First-principles data

r2SCAN gives Co2InNNi (#123) an indium 5p occupation number per atom of 2.4, a band center ε_5p − EF of occupied In states of -4.06 eV, a nitrogen 2p occupation number per atom of 4.3 and a band center ε_2p − EF of occupied N states of -6.78 eV.

r²SCAN+rVV10 predicts that Ce3I3Os (#11) has a cerium 5d occupation number per atom of 2.1, a cerium 5d band centre (filled states only, valence band top at zero) of -2.68 eV, a cerium 4f occupation number per atom of 1.2, a cerium 4f band centre (filled states only, valence band top at zero) of -0.45 eV, an osmium 5d occupation number per atom of 7.0 and an osmium 5d band centre (filled states only, valence band top at zero) of -2.17 eV.

r2SCAN predicts that Ca2Pd3Sb2 (#12) has a palladium 4d occupation number per atom of 9.5, a band center ε_4d − EF of occupied Pd states of -2.97 eV, an antimony 5s occupation number per atom of 1.7, a band center ε_5s − EF of occupied Sb states of -9.82 eV, an antimony 5p occupation number per atom of 3.9 and a band center ε_5p − EF of occupied Sb states of -3.29 eV.

r²SCAN+rVV10 predicts that AcAgCs2I6 (#164) has a cesium 5p occupation number per atom of 6.0, a cesium 5p band centre (filled states only, valence band top at zero) of -8.00 eV, a silver 4d occupation number per atom of 9.9, a silver 4d band centre (filled states only, valence band top at zero) of -2.79 eV, an actinium 6d occupation number per atom of 1.9 and an actinium 5f occupation number per atom of 0.5.

r2SCAN predicts that Fe2Pd3Rh3 (#47) has an iron 3d occupation number per atom of 6.4, a band center ε_3d − EF of occupied Fe states of -3.67 eV, a rhodium 4d occupation number per atom of 8.3, a band center ε_4d − EF of occupied Rh states of -2.50 eV, a palladium 4d occupation number per atom of 9.2 and a band center ε_4d − EF of occupied Pd states of -3.34 eV.

r²SCAN+U gives CaCl6KPu (#163) a potassium 3p occupation number per atom of 6.0, a potassium 3p band centre (filled states only, valence band top at zero) of -12.70 eV, a plutonium 6d occupation number per atom of 1.8, a plutonium 5f occupation number per atom of 5.2, a plutonium 5f band centre (filled states only, valence band top at zero) of -0.56 eV and a chlorine 3p occupation number per atom of 5.6.

r2SCAN predicts that Ga4IrLa2Rh (#38) has a lanthanum 5d occupation number per atom of 2.1, a band center ε_5d − EF of occupied La states of -2.83 eV, a lanthanum 4f occupation number per atom of 0.2, a band center ε_4f − EF of occupied La states of -1.84 eV, a rhodium 4d occupation number per atom of 8.3 and a band center ε_4d − EF of occupied Rh states of -2.71 eV.

r²SCAN+rVV10 predicts that C14H8ClCrHgNO3 (#4) has a nitrogen 2p occupation number per atom of 3.6, a nitrogen 2p band centre (filled states only, valence band top at zero) of -4.28 eV, a hydrogen 1s occupation number per atom of 0.7, a hydrogen 1s band centre (filled states only, valence band top at zero) of -6.56 eV, a chromium 3d occupation number per atom of 5.2 and a chromium 3d band centre (filled states only, valence band top at zero) of -1.33 eV.

r²SCAN+rVV10 predicts that C6H20CuN10 (#2) has a hydrogen 1s occupation number per atom of 0.6 and a hydrogen 1s band centre (filled states only, valence band top at zero) of -6.25 eV.

r²SCAN+U predicts that CaFe2O4 (I41/amd) has an iron 3d occupation number per atom of 5.6, an iron 3d band centre (filled states only, valence band top at zero) of -5.73 eV, an oxygen 2p occupation number per atom of 5.2 and an oxygen 2p band centre (filled states only, valence band top at zero) of -2.45 eV.

r2SCAN predicts that MgSe2O5 (Pbcn) has a selenium 4p occupation number per atom of 2.0, a selenium 4p band centre (filled states only, valence band top at zero) of -5.12 eV, an oxygen 2p occupation number per atom of 4.9 and an oxygen 2p band centre (filled states only, valence band top at zero) of -3.03 eV.

r2SCAN gives Sr2Ir4InGa3 (P-4m2) a gallium 4s occupation number per atom of 1.3, a band center ε_4s − EF of occupied Ga states of -6.81 eV, a gallium 4p occupation number per atom of 2.2 and a band center ε_4p − EF of occupied Ga states of -3.12 eV.

r²SCAN+U gives Cr3Cu3Li4O16Sb2 (#8) a copper 3d occupation number per atom of 9.0, a band center ε_3d − EF of occupied Cu states of -5.02 eV, a chromium 3d occupation number per atom of 4.0, a band center ε_3d − EF of occupied Cr states of -2.68 eV, an antimony 5s occupation number per atom of 0.7 and a band center ε_5s − EF of occupied Sb states of -9.09 eV.

r2SCAN gives NiIr2Ge4 (C2/m) a germanium 4p occupation number per atom of 2.6 and a band center ε_4p − EF of occupied Ge states of -3.76 eV.

r2SCAN predicts that CsK4Pd3F12 (Im-3) has a fluorine 2p occupation number per atom of 5.7 and a band center ε_2p − EF of occupied F states of -3.43 eV.

r2SCAN predicts that Ag6P5Sr2 (#139) has a silver 4d occupation number per atom of 9.8, a band center ε_4d − EF of occupied Ag states of -5.09 eV, a phosphorus 3p occupation number per atom of 4.2 and a band center ε_3p − EF of occupied P states of -3.82 eV.

r²SCAN+rVV10 gives Na3PuSb2Te6 (#12) a tellurium 5s occupation number per atom of 1.8, a tellurium 5s band centre (filled states only, valence band top at zero) of -10.64 eV, a tellurium 5p occupation number per atom of 4.6 and a tellurium 5p band centre (filled states only, valence band top at zero) of -2.07 eV.

r²SCAN+U predicts that Cu2FeO24P6Ti3 (#1) has a copper 3d occupation number per atom of 9.5, a band center ε_3d − EF of occupied Cu states of -2.89 eV, an iron 3d occupation number per atom of 5.6, a band center ε_3d − EF of occupied Fe states of -7.27 eV, a titanium 3d occupation number per atom of 1.9 and a band center ε_3d − EF of occupied Ti states of -5.69 eV.

r²SCAN+rVV10 gives At4Ba4Pb (#12) a barium 5p occupation number per atom of 6.0, a barium 5p band centre (filled states only, valence band top at zero) of -14.46 eV, a lead 6s occupation number per atom of 1.8, a lead 6s band centre (filled states only, valence band top at zero) of -7.44 eV, a lead 6p occupation number per atom of 4.6 and a lead 6p band centre (filled states only, valence band top at zero) of -0.53 eV.

r²SCAN+U predicts that copper divanadate (#12) has a copper 3d occupation number per atom of 9.1, a copper 3d band centre (filled states only, valence band top at zero) of -3.04 eV, a vanadium 3d occupation number per atom of 2.9, a vanadium 3d band centre (filled states only, valence band top at zero) of -3.29 eV, an oxygen 2p occupation number per atom of 4.9 and an oxygen 2p band centre (filled states only, valence band top at zero) of -2.44 eV.

r2SCAN predicts that Hf5Ga3B (P63/mcm) has a boron 2p occupation number per atom of 2.4 and a band center ε_2p − EF of occupied B states of -2.39 eV.

r²SCAN+rVV10 predicts that KSrGeCl5 (C2/c) has a potassium 3p occupation number per atom of 6.0, a potassium 3p band centre (filled states only, valence band top at zero) of -12.12 eV, a germanium 4s occupation number per atom of 1.9, a germanium 4s band centre (filled states only, valence band top at zero) of -5.40 eV, a germanium 4p occupation number per atom of 1.6 and a chlorine 3p occupation number per atom of 5.6.

r2SCAN gives BiO6RuY (#163) a ruthenium 4d occupation number per atom of 5.5, a band center ε_4d − EF of occupied Ru states of -4.53 eV, an oxygen 2p occupation number per atom of 4.9 and a band center ε_2p − EF of occupied O states of -3.01 eV.

r2SCAN gives CuLaRh (#74) a lanthanum 5d occupation number per atom of 2.3, a band center ε_5d − EF of occupied La states of -2.76 eV, a lanthanum 4f occupation number per atom of 0.2, a band center ε_4f − EF of occupied La states of -2.15 eV, a rhodium 4d occupation number per atom of 8.4 and a band center ε_4d − EF of occupied Rh states of -2.44 eV.